First-principles data

Ga3CuCa4 (Pmm2, #25); r2SCAN; 11 component of the elastic stiffness tensor in Voigt notation 40.3 GPa; 12 component of the elastic stiffness tensor in Voigt notation 34.0 GPa; 13 component of the elastic stiffness tensor in Voigt notation 26.7 GPa; 22 component of the elastic stiffness tensor in Voigt notation 81.7 GPa; 23 component of the elastic stiffness tensor in Voigt notation 22.7 GPa; 33 component of the elastic stiffness tensor in Voigt notation 62.9 GPa
In3Cu8Mg (P3m1, #156); r2SCAN; 11 component of the elastic stiffness tensor in Voigt notation 176 GPa; 12 component of the elastic stiffness tensor in Voigt notation 81.8 GPa; 13 component of the elastic stiffness tensor in Voigt notation 84.5 GPa; 33 component of the elastic stiffness tensor in Voigt notation 194 GPa; 44 component of the elastic stiffness tensor in Voigt notation 42.7 GPa; 14 component of the elastic stiffness tensor in Voigt notation -0.3 GPa
Pt4PdTa (C2/m, #12); r2SCAN; 46 component of the elastic stiffness tensor in Voigt notation 1.0 GPa
Sn2Sc (Cmcm, #63); r2SCAN; 11 component of the elastic stiffness tensor in Voigt notation 116 GPa; 12 component of the elastic stiffness tensor in Voigt notation 39.7 GPa; 13 component of the elastic stiffness tensor in Voigt notation 63.4 GPa; 22 component of the elastic stiffness tensor in Voigt notation 99.4 GPa; 23 component of the elastic stiffness tensor in Voigt notation 38.3 GPa; 33 component of the elastic stiffness tensor in Voigt notation 130 GPa
SnPdMg3 (Pmma, #51); r2SCAN; 44 component of the elastic stiffness tensor in Voigt notation 16.7 GPa; 55 component of the elastic stiffness tensor in Voigt notation 20.0 GPa; 66 component of the elastic stiffness tensor in Voigt notation 18.6 GPa
GaPtLaSi (Cmcm, #63); r2SCAN; 44 component of the elastic stiffness tensor in Voigt notation 61.9 GPa; 55 component of the elastic stiffness tensor in Voigt notation 43.8 GPa; 66 component of the elastic stiffness tensor in Voigt notation 58.9 GPa
Ga6AgCa2 (C2/m, #12); r2SCAN; 46 component of the elastic stiffness tensor in Voigt notation -1.8 GPa
C5H14Cl4N3Sb (P-1, #2); r²SCAN+rVV10; 45 component of the elastic stiffness tensor in Voigt notation -2.0 GPa; 46 component of the elastic stiffness tensor in Voigt notation 0.0 GPa; 56 component of the elastic stiffness tensor in Voigt notation 1.2 GPa
PdNiGe (P4/nmm, #129); r2SCAN; 11 component of the elastic stiffness tensor in Voigt notation 220 GPa; 12 component of the elastic stiffness tensor in Voigt notation 157 GPa; 13 component of the elastic stiffness tensor in Voigt notation 136 GPa; 33 component of the elastic stiffness tensor in Voigt notation 305 GPa; 44 component of the elastic stiffness tensor in Voigt notation 57.4 GPa; 66 component of the elastic stiffness tensor in Voigt notation 83.7 GPa
ZnCuPt2 (Cmmm, #65); r2SCAN; 11 component of the elastic stiffness tensor in Voigt notation 331 GPa; 12 component of the elastic stiffness tensor in Voigt notation 187 GPa; 13 component of the elastic stiffness tensor in Voigt notation 125 GPa; 22 component of the elastic stiffness tensor in Voigt notation 222 GPa; 23 component of the elastic stiffness tensor in Voigt notation 185 GPa; 33 component of the elastic stiffness tensor in Voigt notation 326 GPa
monoclinic Gd2O3 (C2/m, #12); r2SCAN; 46 component of the elastic stiffness tensor in Voigt notation 6.7 GPa
AgAs3O8 (C2/m, #12); r2SCAN; 46 component of the elastic stiffness tensor in Voigt notation -23.1 GPa